Simulation summary

Mg3Be2SSe4 in I-4m2
functional: PBEsol
formation energy per atom: -1.02 eV per atom

VS (vanadium monosulfide) in P6_3/mmc
functional: Boltzmann equation in the hybrid HSE06
relative weight of the Wigner coherence term in κ_lat at room temperature (BTE with the HSE06 hybrid functional): 1.00 %
HSE06-BTE average phonon linewidth normalized by frequency at room temperature: 0.70 %

CdCu2SiSeS3 in Cm, free holes
functional: r2SCAN+SOC
remark: The undoped crystal's own electrons and holes change the coefficient by 10 μV/K or more up to 10¹⁸ per cm³ at 900 K, and the second set's often at heavier doping and lower temperature too. Those values hang on the gap, and on giving electrons and holes the same relaxation time. r2SCAN usually makes a gap too narrow. HSE06 gives these bands a gap of 2.08 eV
(S²σ/τ)_max at room temperature: 29 ×10¹⁰ W/(m K² s)
(S²σ/τ)_max at T = 600 K: 64 ×10¹⁰ W/(m K² s)
(S²σ/τ)_max at T = 900 K: 81 ×10¹⁰ W/(m K² s)

ScHfNiPt in F-43m
functional: r²SCAN
density of states at the Fermi energy: 0.76 per eV per atom

La6SnSe3S2 in C2/m
functional: r2SCAN+rVV10
V_zz(Sn): -1.18 ×10²¹ V/m²
tin electric field gradient (EFG) asymmetry parameter: 0.42
V_zz(S): -0.70 ×10²¹ V/m²
sulfur electric field gradient (EFG) asymmetry parameter: 0.29
magnitude of C_Q(S): 1.18 MHz
highest nuclear quadrupole resonance frequency of sulfur: 0.597 MHz

Si2Se in Cmce, temperature: 300, grain: 20
functional: r²SCAN
fractional four-phonon contribution to the inverse lifetime of heat-carrying phonons at room temperature from Boltzmann transport theory at the r2SCAN level: 9.3 %
phonon mean free path at 50% cumulative lattice thermal conductivity at room temperature (BTE, r2SCAN): 49.0 nm

C24H8O6 in P2_1/c
functional: HSE06
calculated smallest direct band-gap energy E_g,dir: 1.59 eV
calculated fundamental gap including spin–orbit effects: 1.59 eV

ordered RuGa0.5Al0.5 in P4/mmm
functional: r²SCAN
mean atomic volume: 13.4 Å³/atom

InPd12Y3 in P4/mmm
functional: r²SCAN
L* (CIELAB colour): 77
redness (a*): -1
b* value: -4
C* (CIELAB color): 4

HgCd2O3 in Imm2
functional: r2SCAN+SOC
remark: The undoped crystal's own electrons and holes change the coefficient by 10 μV/K or more up to 10²⁰ per cm³ at 300 K, up to 10²⁰ at 600 K and up to 10²¹ at 900 K, and the second set's often at heavier doping and lower temperature too. Those values, of which some even have their sign reversed, hang on the gap, and on giving electrons and holes the same relaxation time. r2SCAN usually makes a gap too narrow. HSE06 gives these bands a gap of 0.29 eV
undoped conductivity σ along lattice vector c divided by scattering time τ at room temperature: 0.83 ×10¹⁸ per Ω m s
undoped conductivity σ along lattice vector c divided by scattering time τ at 600 K: 3.4 ×10¹⁸ per Ω m s
undoped conductivity σ along lattice vector c divided by scattering time τ at 900 K: 6.6 ×10¹⁸ per Ω m s

CaZn2P2 (10-11) with an InTe (111) overlayer
functional: r2SCAN+rVV10 with HSE06 band edges
remark: this method failed a lab check: a barrier's change between two metals on one substrate
E_c − E_F at the interface: 1.32 eV
E_F − E_v at the interface: 0.18 eV

CdY2La in P4/mmm
functional: PET-MAD-S 1.6 (machine-learned potential)
wavenumber of the lowest-lying optical phonon at the Brillouin zone centre (negative if imaginary): 71.76 cm^-1

MnCaSi2O6 in C2/c
functional: r2SCAN+U
average linear thermal expansion coefficient at room temperature: 8.7 ×10⁻⁶ K⁻¹
mean coefficient of linear thermal expansion from 300 to 1000 K: 10.0 ×10⁻⁶ K⁻¹
fully quasi-harmonic thermal expansion coefficient at room temperature: 9.2 ×10⁻⁶ K⁻¹
thermodynamic Gruneisen parameter (300 K): 1.03
isochoric temperature derivative of pressure at room temperature: 2.5 MPa/K
volumetric expansion from zero-point vibrations relative to the static lattice: 0.76 % of volume

half-Heusler PbAuSc
functional: PET-MAD-S 1.6 (machine-learned potential)
bulk elastic modulus: 82 GPa

KLaFe(CN)6 in P-31c
functional: r²SCAN
remark: without LO-TO splitting
top zone-centre optical mode: 2162 cm^-1

CdK3F6 in P-1
functional: r²SCAN
magnetic moment per atom: 0.10 μB per atom

Cu4Au5 in I4/mmm, (001) surface plane, 5.5 Å film
functional: r²SCAN
surface energy σ: 1.31 J/m^2

WSi2O6 in C2/c, (100) surface plane, top layer 2 O, then Si, from the bulk band edges
functional: HSE06
surface electron affinity χ: 3.54 eV

Ca3Li4Si2N6 in C2/m
functional: an estimate of Ce³⁺'s light (r2SCAN+U ΔSCF and a learned potential's force constants)
estimated Ce³⁺ Stokes shift: 0.30 eV
estimated FWHM of each of the two Ce³⁺ emission bands at room temperature: 232 meV

TiCl3 (titanium(III) chloride) in P3_1
functional: HSE06
calculated band gap: 2.74 eV

TiGeF6 in Fm-3m
functional: r2SCAN+U
remark: has imaginary modes; without LO-TO splitting
top zone-centre optical mode: 619 cm^-1

CuC2S2O6F6 (copper(II) trifluoromethanesulfonate) in P-1
functional: r2SCAN+rVV10 and HSE06
highest longitudinal-optic (LO) polar mode frequency: 1337 cm^-1

KAgNiCl6 in P312
functional: r2SCAN+U+rVV10 shifted to the HSE06 gap
ordinary-ray index of refraction at a wavelength of 589 nm: 2.83
n_c(589 nm): 1.84

Sc2Co5B4 in Fmmm
functional: r²SCAN
bulk elastic modulus: 213 GPa